{"formula": "tetragonal Al1 Cu2 Zr3", "sg": "P4/mmm", "xc": "r2SCAN", "energy above hull [meV/atom]": 69, "cohesive energy [eV/atom]": 4.98, "states at Fermi level [per eV per atom]": 0.62, "unenhanced Sommerfeld coefficient [mJ/(mol K²)]": 8.76, "density [g/cm³]": 6.61}
{"formula": "tetragonal Co2 In1 Zr2", "sg": "P4/mbm", "xc": "r2SCAN, harmonic", "ratio of the lowest phonon gap's upper edge to its lower (1 if there is no gap) by r2SCAN": 1.17, "zero-point energy by r2SCAN [meV per atom]": 29.0, "vibrational entropy at 298 K by r2SCAN [J/(mol K)]": 170.0}
{"formula": "SrPd2GeSb", "sg": "P4/nmm", "xc": "r2SCAN", "energy above hull [meV/atom]": 2, "cohesive energy [eV/atom]": 4.06, "states at Fermi level [per eV per atom]": 0.49, "unenhanced Sommerfeld coefficient [mJ/(mol K²)]": 5.75, "density [g/cm³]": 7.63, "formation energy with spin-orbit coupling [eV/atom]": -0.775}
{"formula": "hexagonal As3 Cu4 Yb2", "sg": "P-62m", "xc": "r2SCAN", "energy above hull [meV/atom]": 11, "cohesive energy [eV/atom]": 3.83, "states at Fermi level [per eV per atom]": 0.45, "unenhanced Sommerfeld coefficient [mJ/(mol K²)]": 9.45, "density [g/cm³]": 9.04, "formation energy with spin-orbit coupling [eV/atom]": -0.700}
{"formula": "HfFeBC", "sg": "P4/nmm", "xc": "r2SCAN", "energy above hull [meV/atom]": 129, "cohesive energy [eV/atom]": 6.78, "states at Fermi level [per eV per atom]": 0.23, "unenhanced Sommerfeld coefficient [mJ/(mol K²)]": 2.16, "density [g/cm³]": 10.11, "formation energy with spin-orbit coupling [eV/atom]": -0.568}
{"formula": "monoclinic Br1 H1 O1 Sr1", "sg": "C2/m", "xc": "r2SCAN", "vibrational entropy (50 K) [J/(mol K)]": 18.4, "vibrational entropy (100 K) [J/(mol K)]": 45.6, "vibrational entropy (200 K) [J/(mol K)]": 87.6, "vibrational entropy (298 K) [J/(mol K)]": 117.2, "vibrational entropy (600 K) [J/(mol K)]": 176.0, "vibrational entropy (1000 K) [J/(mol K)]": 222.0}
{"formula": "cubic Cr3 Ga1 Ge1 V3", "sg": "Ia-3", "xc": "r2SCAN, quasi-harmonic to first order, at constant pressure, with the electrons' part, if any", "heat capacity at constant pressure at 300 K by r2SCAN [J/(mol K)]": 188.0}
{"formula": "tetragonal Au1 Pd4 Zn3", "sg": "P4/mmm", "xc": "r2SCAN", "energy above hull [meV/atom]": 5, "cohesive energy [eV/atom]": 3.53, "states at Fermi level [per eV per atom]": 0.25, "unenhanced Sommerfeld coefficient [mJ/(mol K²)]": 4.64, "density [g/cm³]": 11.67, "formation energy with spin-orbit coupling [eV/atom]": -0.499}